{"compound": "alpha-neodymium metaborate", "method": "DFT-r2SCAN", "stiffness coefficient c46 [GPa]": 55.6}
{"compound": "technetium(III) bromide (TcBr3)", "space_group": "Pmmn", "method": "r2SCAN+rVV10", "maximum phonon frequency [1/cm]": 274, "mean vibrational frequency [1/cm]": 143, "Debye temperature θD from the average phonon frequency [K]": 274, "maximum phonon gap [1/cm]": 0, "zero-point vibrational energy (ZPVE) [meV atom⁻¹]": 26.6, "mass-specific isochoric heat capacity at 298 K [kJ/(kg K)]": 0.281}
{"compound": "α-tungsten monoboride", "space_group": "I4_1/amd", "system": "at T = 600 K", "method": "DFT-r2SCAN", "ω at 50% κph accumulation [1/cm]": 103, "ω at 90% κph accumulation [1/cm]": 165}
{"compound": "HfSe4Br2Cl4", "space_group": "P-1", "method": "r2SCAN+rVV10", "mean atoms-in-molecules (AIM) basin volume for Hf [Å^3]": 11.8, "mean atoms-in-molecules (AIM) basin volume for Se [Å^3]": 26.0, "mean atoms-in-molecules (AIM) basin volume for Br [Å^3]": 34.9, "mean atoms-in-molecules (AIM) basin volume for Cl [Å^3]": 31.7}
{"compound": "Y2Ru3Sn5", "space_group": "Ibam", "method": "DFT-r2SCAN", "Fermi-level DOS projected onto Y 4d orbitals (per eV per Y atom)": 0.23, "Fermi-level DOS projected onto Ru 4d orbitals (per eV per Ru atom)": 0.33, "Fermi-level DOS projected onto Sn 5s orbitals (per eV per Sn atom)": 0.013, "Fermi-level DOS projected onto Sn 5p orbitals (per eV per Sn atom)": 0.12}
{"compound": "TlAg2RhF8", "space_group": "P2/m", "method": "DFT-r2SCAN", "dNN(Rh–F) [Å]": 1.97, "dNN(Tl–F) [Å]": 2.11, "dNN(Ag–F) [Å]": 2.35}
{"compound": "Ni0.5W0.33B0.17 metallic glass", "method": "DFT-r2SCAN", "remark": "a learned potential made the glass", "specific electrical resistance at room temperature (Kubo-Greenwood) [micro-ohm cm]": 155}
{"compound": "Ca6GaN5", "space_group": "P6_3/mcm", "system": "vacant N site, 4d position, fractional coordinates 1/3, 2/3, 0", "method": "r2SCAN with HSE06 band edges", "remark": "further charges may be stable", "photoluminescence linewidth at room temperature for recombination of a valence-band hole with the defect in charge state +1 [eV]": 0.34}
{"compound": "ZrTi2V", "space_group": "P4/mmm", "method": "DFT-r2SCAN", "stiffness coefficient c11 [GPa]": 165, "stiffness coefficient c12 [GPa]": 82.2, "stiffness coefficient c13 [GPa]": 79.6, "stiffness coefficient c33 [GPa]": 147, "stiffness coefficient c44 [GPa]": 61.1, "stiffness coefficient c66 [GPa]": 48.0}
{"compound": "tetragonal silver indium disulfide", "method": "HSE06 with spin–orbit coupling", "equilibrium electron-hole pair density of the undoped crystal at 900 K [per cm³]": 3.6e+15}
{"compound": "C8H14N4O6P2", "space_group": "P-1", "method": "DFT-HSE06", "theoretical Eg [eV]": 4.05}
{"compound": "Ba2AsSe3Br", "space_group": "Pnma", "system": "K-on-Ba substitution, 4c position, (x, y, z) = (0.13, 0.25, 0.14)", "method": "r2SCAN+rVV10 with HSE06 band edges", "remark": "further charges may be stable", "number of unpaired electrons in the 0 charge state": 1, "number of unpaired electrons in the -1 charge state": 0.00}